Computed values

Within DFT (r2SCAN), MgCr₄S₈ (F-43m) is found to have a plasma energy ħω_p of 0.42 eV, an RMS Fermi velocity of 0.99 ×10⁵ m/s, a λ × ρ0 of 357 ×10⁻¹⁶ Ω m² and a degree of spin polarization of the current of 100 %.
MoCu (P4/mmm) was studied in DFT (r2SCAN), where its cell volume per atom equals 13.6 A^3/atom.
the Pr₂RuI₂ (0001) surface (P-3m1) was studied in r²SCAN+rVV10, where its surface formation energy equals 0.12 J/m².
Within r²SCAN+rVV10, CdI2-type HfS₂ is found to have a cell volume per atom of 22.4 A^3/atom.
Within DFT (r2SCAN), Ni3Sn4 (C2/m) is found to have a plasma energy ħω_p of 4.84 eV, an RMS Fermi velocity of 6.45 ×10⁵ m/s, a λ × ρ0 of 14.3 ×10⁻¹⁶ Ω m², a lowest plasma frequency ωp of 3.48 eV, a Drude plasma energy (maximum over directions) of 5.74 eV and a product of bulk resistivity and mean free path (ρ0λ) along the optimal axis of 10.4 ×10⁻¹⁶ Ω m².
Within HSE06 + SOC, GaAs₁₋ₓPₓ (x = 0.75)/In₀.₀₆₂₅Al₀.₁₈₇₅Ga₀.₇₅P, (001) orientation, at the in-plane lattice constant of GaAs is found to have a conduction band step from GaAs₀.₂₅P₀.₇₅ to In₀.₀₆₂₅Al₀.₁₈₇₅Ga₀.₇₅P of -0.114 eV, a valence band step from In₀.₀₆₂₅Al₀.₁₈₇₅Ga₀.₇₅P to GaAs₀.₂₅P₀.₇₅ of 0.215 eV, a theoretical band gap of GaAs₀.₂₅P₀.₇₅ of 1.65 eV and a theoretical band gap of In₀.₀₆₂₅Al₀.₁₈₇₅Ga₀.₇₅P of 1.75 eV.
largely disordered Ni3Lu on amorphous Al2O3 with 7 O/nm² between them was studied in DFT (r2SCAN) (remark: a learned potential made the glass), where its vacuum work function of the electrode cleaved from the insulator equals 3.866 eV.
Within r²SCAN+rVV10, BaPtSb (P6₃/mmc) is found to have a PDOS(EF) of barium 5d orbitals per eV per atom of Ba of 0.45, a PDOS(EF) of platinum 5d orbitals per eV per atom of Pt of 0.81, a PDOS(EF) of antimony 5s orbitals per eV per atom of Sb of 0.029 and a PDOS(EF) of antimony 5p orbitals per eV per atom of Sb of 1.24.
Within r²SCAN+rVV10, Yb(OH)2Cl (P21/m) is found to have an electron DOS effective mass of 30 mₑ, an effective density of states for electrons at T = 300 K of 4.1e+21 cm⁻³, a CB1–CB2 separation within the CBM spin channel of 4.71 eV, an effective hole mass of 2.1 mₑ, an effective hole mass in the layer plane of 1.7 mₑ and a hole DOS effective mass of 3.0 mₑ.
Within r²SCAN+rVV10, K₂O(110)/KPrO₂(10-14) is found to have an ideal work of separation (W_sep) of 0.737 J/m², a closest atomic contact across the interface of 2.35 Å and an interface dipole potential of -1.12 eV.
Within r²SCAN+rVV10, SrS(100)/GaSb(100) is found to have an ideal work of separation (W_sep) of 0.65 J/m², a closest atomic contact across the interface of 2.46 Å and an interface dipole potential of -1.72 eV.
Within DFT (r2SCAN), Zr4TcZn3 (P4/mmm) is found to have a σ_abs/V for a small spherical nanoparticle in water at λ = 400–700 nm of 11 μm²/μm³ and a σ_abs/V for a small spherical nanoparticle in water at λ = 700–1350 nm of 4.5 μm²/μm³.
Within DFT (r2SCAN), Suzuki-type Na₆CdCl₈ is found to have an incompressibility of 23 GPa.
Within DFT (r2SCAN), Y3Rh7Cu2 (R-3m) is found to have a G of 57.3 GPa, a Young's modulus (Y) of 155 GPa, a ν of 0.35, a calculated density of 9.24 g cm⁻³, a bulk modulus of elasticity of 169 GPa and a universal anisotropic index of 0.91.
Within DFT (r2SCAN), Ca₂BiSbO₆ (R3) is found to have a mean vibrational wavenumber of the Ca sublattice of 223 cm^-1, a mean vibrational wavenumber of the Bi sublattice of 105 cm^-1, a mean vibrational wavenumber of the Sb sublattice of 230 cm^-1 and a mean vibrational wavenumber of the O sublattice of 384 cm^-1.
Within hybrid DFT (HSE06), TaPt (Pmma) (+2% [001] uniaxial strain) is found to have a lowest ω_opt(Γ) (< 0 if imaginary) of 47.57 cm^-1.
CsLaSiS₄ (P2₁/m) was studied in hybrid DFT (HSE06), where its theoretical energy gap equals 3.75 eV.
Ag3Co(NH3)2(CN)6 (C2/c) was studied in r²SCAN+rVV10, where its valence-band separation Ev1 − Ev2 equals 0.00 eV.
Within r²SCAN shifted to the HSE06 gap + SOC, Ca4BiSbS (I4mm) is found to have a theoretical absorption onset relative to the band gap of 0.31 eV, a threshold energy for direct absorption of 10 per micrometer of 1.85 eV, a linear absorption coefficient (direct transitions, 589 nm) of 16 per μm and an ideal solar cell efficiency η (thickness L = 0.5 μm, direct absorption) of 24.5 %.
ScAsS (Pnma) was studied in r²SCAN shifted to the HSE06 gap, where its static refractive index n(0) equals 3.70, its ion-clamped dielectric constant equals 13.7, its n at 589 nm equals 4.40, its Δn(λ → ∞) equals 0.219, its 589 nm birefringence equals 1.395 and its threshold energy for direct absorption of 1 per micrometer equals 1.13 eV.
CaAg₄Ga₂ (R-3m) was studied in DFT (r2SCAN), where its electric field gradient Vzz at Ca equals -1.04 ×10²¹ V/m², its EFG asymmetry (Ca) equals 0.00, its size of the Ca NMR quadrupolar coupling CQ equals 1.03 MHz, its max. NQR freq. (Ca) equals 0.220 MHz, its electric field gradient Vzz at Ga equals 4.91 ×10²¹ V/m² and its EFG asymmetry (Ga) equals 0.00.
Within DFT (r2SCAN), LaRh₂Bi₂ (P4/nmm) is found to have a total spin magnetization with SOC of 0.45 μB per formula unit.
Within B3LYP, CuTlS₂ (P-4m2) is found to have a theoretical energy gap of 0.37 eV.
Within r²SCAN+rVV10, Ni3RhTe8 (C2/m) is found to have a plasma energy ħω_p of 3.56 eV, an RMS Fermi velocity of 5.08 ×10⁵ m/s, a λ × ρ0 of 22.0 ×10⁻¹⁶ Ω m², a lowest plasma frequency ωp of 3.14 eV, a Drude plasma energy (maximum over directions) of 3.91 eV and a product of bulk resistivity and mean free path (ρ0λ) along the optimal axis of 19.5 ×10⁻¹⁶ Ω m².
Within DFT (r2SCAN), the D019 Fe₃Ga (10-11) surface (P6₃/mmc) (terminated by 2 Fe, with FeGa beneath) is found to have a vertical relaxation of surface iron (negative towards the centre of the slab) of -0.18 Å.
Within r²SCAN+rVV10, Cu₂ZnSnSe₄(001)/NaTmS₂(10-14) is found to have an ideal work of separation (W_sep) of 0.78 J/m², a closest atomic contact across the interface of 2.36 Å and an interface dipole potential of 1.19 eV.
Within DFT (r2SCAN), the AgCu₆ (110) surface (Immm) (film 6.3 angstroms in thickness) is found to have a mean distance to the closest neighbouring atom of 2.510 Å, a film thickness (nucleus to nucleus) of 4.544 Å and a separation of the closest pair of atoms of 2.485 Å.
HgSnSe (P3m1) was studied in r²SCAN+rVV10, where its stiffness matrix element C11 equals 48.3 GPa, its stiffness matrix element C12 equals 13.6 GPa, its stiffness matrix element C13 equals 21.4 GPa, its stiffness matrix element C33 equals 30.3 GPa, its stiffness matrix element C44 equals 14.9 GPa and its stiffness matrix element C14 equals -10.9 GPa.
Sr₂ZnRhO₅ (Cmc2₁) was studied in DFT (r2SCAN), where its formation energy per atom equals -2.03 eV atom⁻¹.
Within DFT (r2SCAN), MnCoIrGa (F-43m) is found to have a reflectivity for light of wavelength 450 nm of 50 %, a reflectivity for light of wavelength 550 nm of 52 %, a reflectivity for light of wavelength 633 nm of 50 % and a reflectivity for light of wavelength 650 nm of 50 %.
NaAgPbCl4 (Imma) was studied in r²SCAN+rVV10, where its centroid of the occupied Cl 3p PDOS (E_VBM = 0) equals -2.34 eV.
Within r²SCAN+rVV10, amorphous Si₂₅As₃₂Te₄₃ (at.%) (remark: a learned potential made the glass) is found to have an electronic dielectric constant εel of 11.3 and a relative permittivity εr (static) of 15.4.